Computed values

## TiRhCu$_2$ (I4/mmm, tetragonal)
r2SCAN meta-GGA results
atomic volume: 13.0 Å^3/atom